Simulation summary

- SnCr2SeO8 in Cmmm: Boltzmann equation in r²SCAN+U proportion of κ_lat due to intermode phonon tunnelling at 300 K (Boltzmann transport, r²SCAN+U) 1.00 %, mean fractional linewidth ⟨Γ/ω⟩ at T = 300 K from the r2SCAN+U phonon Boltzmann equation 0.80 %